DFT results

dreyerite (BiVO₄) / PET-OMAD-S (machine-learned potential) / entropy at 298.15 K 145.92 J/(mol K)
antiperovskite Sc₃SnC / DFT (PBEsol) / mean linear thermal expansion coefficient at 300 K 8.203 10⁻⁶/K / mean Grüneisen parameter at 300 K 1.337 / heat capacity at constant pressure at 300 K 110.25 J/(mol K) / entropy at 298.15 K 128.50 J/(mol K)
Ba2PdUS5 (Cmc21) / r²SCAN+rVV10 / energy above hull 72 meV/atom / cohesive energy 5.12 eV/atom / states at Fermi level 0.44 per eV per atom / unenhanced Sommerfeld coefficient 9.36 mJ/(mol K²) / density 5.65 g/cm³ / formation energy with spin-orbit coupling -1.766 eV/atom
YAgAu₂Al₂ (P-3m1) / r2SCAN meta-GGA / energy above hull 45 meV/atom / cohesive energy 4.11 eV/atom / states at Fermi level 0.40 per eV per atom / unenhanced Sommerfeld coefficient 5.58 mJ/(mol K²) / density 9.38 g/cm³ / formation energy with spin-orbit coupling -0.634 eV/atom
RuNi₅ (Amm2), +2.4% biaxial strain in the (010) plane / PBEsol+DMFT / electronic heat capacity coefficient γ 67.20 mJ/(mol K²)
NpMn₂ (Fd-3m) / r2SCAN meta-GGA / energy above hull 41 meV/atom / cohesive energy 3.63 eV/atom / states at Fermi level 1.01 per eV per atom / unenhanced Sommerfeld coefficient 7.11 mJ/(mol K²) / density 11.14 g/cm³ / formation energy with spin-orbit coupling -0.020 eV/atom
Mn₆FeRu₅ (Immm) / r2SCAN meta-GGA / energy above hull 27 meV/atom / cohesive energy 4.72 eV/atom / states at Fermi level 0.79 per eV per atom / unenhanced Sommerfeld coefficient 22.4 mJ/(mol K²) / density 9.23 g/cm³
CaY₂Ni₉ (R-3m) / r2SCAN meta-GGA / energy above hull 22 meV/atom / cohesive energy 4.61 eV/atom / states at Fermi level 0.69 per eV per atom / unenhanced Sommerfeld coefficient 19.4 mJ/(mol K²) / density 7.30 g/cm³
Y₂Ni₃PtP₄ (P-4m2) / r2SCAN meta-GGA / energy above hull 93 meV/atom / cohesive energy 5.18 eV/atom / states at Fermi level 0.35 per eV per atom / unenhanced Sommerfeld coefficient 8.3 mJ/(mol K²) / density 7.51 g/cm³ / formation energy with spin-orbit coupling -1.036 eV/atom
AsP (C2/m) / r²SCAN+rVV10 / energy above hull 65 meV/atom / cohesive energy 3.24 eV/atom / states at Fermi level 0.10 per eV per atom / unenhanced Sommerfeld coefficient 0.46 mJ/(mol K²) / density 4.58 g/cm³
MgSnTe2 (R-3m) / a learned potential, harmonic, at constant volume, without any electrons' part, on a structure that the potential relaxed and DFT didn't / harmonic heat capacity at 298 K by a learned potential 97.2 J/(mol K)
Mo₂IrCo₅ (Amm2) / PBEsol+DMFT / electronic heat capacity coefficient γ 36.136 mJ/(mol K²)